CrF$_{3}$ (space group R$\bar{3}$c, rhombohedral)
functional: r2SCAN+U
vibrational entropy (50 K): 3.2 J/(mol K)
vibrational entropy (100 K): 16.0 J/(mol K)
vibrational entropy (200 K): 48.4 J/(mol K)
vibrational entropy (298 K): 76.8 J/(mol K)
vibrational entropy (600 K): 138.0 J/(mol K)
vibrational entropy (1000 K): 186.8 J/(mol K)
experiment: standard entropy = 22.44 cal/(mol K) (298 K)

MgIrPdGa (space group F$\bar{4}$3m, cubic)
functional: DFT-r2SCAN
energy above hull: 28 meV/atom
cohesive energy: 4.54 eV/atom
states at Fermi level: 0.36 per eV per atom
unenhanced Sommerfeld coefficient: 3.36 mJ/(mol K²)
density: 11.32 g/cm³
formation energy with spin-orbit coupling: -0.580 eV/atom

Cs$_{2}$GeCl$_{6}$ (space group Fm$\bar{3}$m, cubic)
functional: r2SCAN+rVV10
vibrational entropy (50 K): 59.4 J/(mol K)
vibrational entropy (100 K): 141.3 J/(mol K)
vibrational entropy (200 K): 264.6 J/(mol K)
vibrational entropy (298 K): 346.5 J/(mol K)
vibrational entropy (600 K): 498.6 J/(mol K)
vibrational entropy (1000 K): 612.9 J/(mol K)

CuGa$_{2}$(s)
functional: DFT-r2SCAN
volume change on forming from the elements: -8.57 %
heat of formation: -22.68 kJ/mol
energy above competing phases: -6.3 kJ/mol
Young's modulus: 113 GPa
bulk modulus: 95 GPa
shear modulus: 43 GPa

Ag$_{2}$CrO$_{4}$ (space group Pnma, orthorhombic)
functional: DFT-r2SCAN
vibrational entropy (50 K): 38.5 J/(mol K)
vibrational entropy (100 K): 85.4 J/(mol K)
vibrational entropy (200 K): 156.8 J/(mol K)
vibrational entropy (298 K): 208.6 J/(mol K)
vibrational entropy (600 K): 315.0 J/(mol K)
vibrational entropy (1000 K): 399.7 J/(mol K)
experiment: standard entropy = 214 J/(mol K) (298 K)

Ca$_{3}$Au$_{4}$Sn$_{2}$ (space group C2/m, monoclinic)
functional: DFT-r2SCAN
energy above hull: 32 meV/atom
cohesive energy: 3.70 eV/atom
states at Fermi level: 0.39 per eV per atom
unenhanced Sommerfeld coefficient: 8.19 mJ/(mol K²)
density: 8.94 g/cm³
formation energy with spin-orbit coupling: -0.770 eV/atom

Mg2ZnN2 (space group I4/mmm)
functional: r2SCAN, quasi-harmonic to first order, at constant pressure, with the electrons' part, if any
heat capacity at constant pressure at 300 K by r2SCAN: 99.0 J/(mol K)

YFeAl (space group Amm2, orthorhombic)
functional: DFT-r2SCAN
energy above hull: 32 meV/atom
cohesive energy: 4.41 eV/atom
states at Fermi level: 0.57 per eV per atom
unenhanced Sommerfeld coefficient: 4.02 mJ/(mol K²)
density: 5.08 g/cm³

YAg3Ti4O12 (space group Im-3)
functional: DFT-r2SCAN
energy above hull: 44 meV/atom
cohesive energy: 5.78 eV/atom
states at Fermi level: 0.24 per eV per atom
unenhanced Sommerfeld coefficient: 11.4 mJ/(mol K²)
density: 6.04 g/cm³

TiRh$_{3}$ (space group P6$_{3}$/mmc, hexagonal)
functional: DFT-r2SCAN
energy above hull: 23 meV/atom
cohesive energy: 5.90 eV/atom
states at Fermi level: 0.76 per eV per atom
unenhanced Sommerfeld coefficient: 7.16 mJ/(mol K²)
density: 10.58 g/cm³
experiment: TiRh3 (Pm-3m): Sommerfeld coefficient = 11.4 mJ/(mol K²) (low-temperature specific heat), density = 10.51 g/cm³

AlB2-type NbB$_{2}$, +3.6% shear, axes [11$\bar{2}$0] and [0001]
functional: PBEsol+DMFT
electronic heat capacity coefficient γ: 2.562 mJ/(mol K²)
experiment: unstrained NbB2 (P6/mmm): Sommerfeld coefficient = 2.361 mJ/(mol K²)

Li$_{14}$P$_{2}$O$_{3}$N$_{6}$ (space group P$\bar{3}$, trigonal)
functional: DFT-r2SCAN
vibrational entropy (50 K): 2 J/(mol K)
vibrational entropy (100 K): 32 J/(mol K)
vibrational entropy (200 K): 152 J/(mol K)
vibrational entropy (298 K): 292 J/(mol K)
vibrational entropy (600 K): 635 J/(mol K)
vibrational entropy (1000 K): 930 J/(mol K)

BaZnSn (space group P63/mmc)
functional: DFT-r2SCAN
energy above hull: 7 meV/atom
cohesive energy: 2.89 eV/atom
states at Fermi level: 0.22 per eV per atom
unenhanced Sommerfeld coefficient: 1.53 mJ/(mol K²)
density: 5.61 g/cm³
formation energy with spin-orbit coupling: -0.631 eV/atom

Ca$_{4}$Ga$_{2}$Al (space group R$\bar{3}$m, rhombohedral)
functional: DFT-r2SCAN
energy above hull: 88 meV/atom
cohesive energy: 2.84 eV/atom
states at Fermi level: 0.37 per eV per atom
unenhanced Sommerfeld coefficient: 6.09 mJ/(mol K²)
density: 2.79 g/cm³

LaAuO$_{3}$ (space group P2$_{1}$/m, monoclinic)
functional: DFT-r2SCAN
vibrational entropy (50 K): 12.5 J/(mol K)
vibrational entropy (100 K): 36.5 J/(mol K)
vibrational entropy (200 K): 82.0 J/(mol K)
vibrational entropy (298 K): 119.0 J/(mol K)
vibrational entropy (600 K): 196.0 J/(mol K)
vibrational entropy (1000 K): 257.5 J/(mol K)

La3SnN (space group Pm-3m), at: M
functional: a learned potential, harmonic, at constant volume, without any electrons' part, on a structure that the potential relaxed and DFT didn't
harmonic heat capacity at 298 K by a learned potential: 118.0 J/(mol K)

Na$_{3}$CmO$_{4}$ (space group Fmmm, orthorhombic)
functional: DFT-r2SCAN
energy above hull: 0.0 meV/atom
cohesive energy: 4.40 eV/atom
states at Fermi level: 0.04 per eV per atom
unenhanced Sommerfeld coefficient: 0.11 ×10⁻⁴ k_B/K per atom
density: 6.04 g/cm³
net moment: 5 μB per formula unit

HfPdZn (space group P$\bar{6}$2m, hexagonal)
functional: DFT-r2SCAN
energy above hull: 17 meV/atom
cohesive energy: 4.54 eV/atom
states at Fermi level: 0.54 per eV per atom
unenhanced Sommerfeld coefficient: 3.84 mJ/(mol K²)
density: 11.51 g/cm³
formation energy with spin-orbit coupling: -0.566 eV/atom

Fe5Co2Ni3 (space group C2/m)
functional: DFT-r2SCAN
energy above hull: 67 meV/atom
cohesive energy: 4.76 eV/atom
states at Fermi level: 0.58 per eV per atom
unenhanced Sommerfeld coefficient: 13.7 mJ/(mol K²)
density: 8.35 g/cm³

Ni2Ag3 (space group I4/mmm)
functional: PBEsol+DMFT
electronic heat capacity coefficient γ: 25.445 mJ/(mol K²)

Ni(SCN)2 (space group C2/m)
functional: r2SCAN+rVV10
vibrational entropy (50 K): 10.5 J/(mol K)
vibrational entropy (100 K): 38.5 J/(mol K)
vibrational entropy (200 K): 97.3 J/(mol K)
vibrational entropy (298 K): 144.9 J/(mol K)
vibrational entropy (600 K): 242.9 J/(mol K)
vibrational entropy (1000 K): 322.7 J/(mol K)

Hf2Co (space group I4/mcm)
functional: PBEsol+DMFT
electronic heat capacity coefficient γ: 8.493 mJ/(mol K²)

K2IrF6 (space group P-3m1)
functional: DFT-r2SCAN
vibrational entropy (50 K): 36.0 J/(mol K)
vibrational entropy (100 K): 99.0 J/(mol K)
vibrational entropy (200 K): 202.5 J/(mol K)
vibrational entropy (298 K): 276.3 J/(mol K)
vibrational entropy (600 K): 422.1 J/(mol K)
vibrational entropy (1000 K): 533.7 J/(mol K)

HfTiGaSi2 (space group Cm)
functional: PBEsol+DMFT
electronic heat capacity coefficient γ: 6.085 mJ/(mol K²)

KAgF$_{4}$ (space group I4/mcm, tetragonal)
functional: DFT-r2SCAN
vibrational entropy (50 K): 28.8 J/(mol K)
vibrational entropy (100 K): 70.2 J/(mol K)
vibrational entropy (200 K): 137.4 J/(mol K)
vibrational entropy (298 K): 186.0 J/(mol K)
vibrational entropy (600 K): 282.6 J/(mol K)
vibrational entropy (1000 K): 357.0 J/(mol K)

Sr$_{2}$Mo$_{2}$CP$_{2}$ (space group C2/m, monoclinic)
functional: PBEsol+DMFT
electronic heat capacity coefficient γ: 15.911 mJ/(mol K²)

Ca$_{2}$Ir$_{2}$Ge$_{2}$B (space group C2/m, monoclinic)
functional: DFT-r2SCAN
energy above hull: 0.0 meV/atom
cohesive energy: 5.41 eV/atom
states at Fermi level: 0.25 per eV per atom
unenhanced Sommerfeld coefficient: 4.06 mJ/(mol K²)
density: 7.92 g/cm³
formation energy with spin-orbit coupling: -0.773 eV/atom

MoRuP (space group P-62m)
functional: PBEsol+DMFT
electronic heat capacity coefficient γ: 9.393 mJ/(mol K²)

PuGeON (space group Pmmn, orthorhombic)
functional: DFT-r2SCAN
energy above hull: 395 meV/atom
cohesive energy: 5.07 eV/atom
states at Fermi level: 0.43 per eV per atom
unenhanced Sommerfeld coefficient: 4.08 mJ/(mol K²)
density: 9.42 g/cm³
formation energy with spin-orbit coupling: -1.377 eV/atom

post-aragonite BaCO$_{3}$
functional: DFT-r2SCAN
isochoric heat capacity (50 K): 24.0 J/(mol K)
isochoric heat capacity (100 K): 50.0 J/(mol K)
isochoric heat capacity (200 K): 70.5 J/(mol K)
isochoric heat capacity (298 K): 82.5 J/(mol K)
isochoric heat capacity (600 K): 104.5 J/(mol K)
isochoric heat capacity (1000 K): 115.5 J/(mol K)
experiment: BaCO3 (witherite, Pnma): heat capacity = 89 J/(mol K)

a-CoTaSi (atomic ratio Co:Ta:Si = 71:18:11)
functional: DFT-r2SCAN
remark: a learned potential made the glass
vibrational entropy at 300 K: 3.67 k_B per atom
zero-point energy: 36.8 meV/atom

Zr2MoCu (space group Fm-3m)
functional: DFT-r2SCAN
energy above hull: 79 meV/atom
cohesive energy: 5.29 eV/atom
states at Fermi level: 0.69 per eV per atom
unenhanced Sommerfeld coefficient: 6.48 mJ/(mol K²)
density: 7.92 g/cm³